Computed values

compound & space group & functional & result \\
\hline
Nb$_{5}$O$_{2}$ & I4/mmm & PBEsol+DMFT & largest lasting moment of a d shell in the paramagnet 0.124 μB; largest instantaneous moment of a d shell 1.717 μB; mass enhancement of the quasiparticles 1.130 \\
Fe$_{2}$Ru$_{9}$Zn & P4/mmm & PBEsol+DMFT & largest lasting moment of a d shell in the paramagnet 0.815 μB; largest instantaneous moment of a d shell 2.069 μB; mass enhancement of the quasiparticles 1.465 \\
AgCo$_{4}$MnTe$_{8}$ & F$\bar{4}$3m & PBEsol+DMFT & largest lasting moment of a d shell in the paramagnet 3.851 μB; largest instantaneous moment of a d shell 3.947 μB \\
Cs$_{2}$NaNbOH$_{5}$ & I4mm & PBEsol+DMFT & largest lasting moment of a d shell in the paramagnet 1.060 μB; largest instantaneous moment of a d shell 1.722 μB \\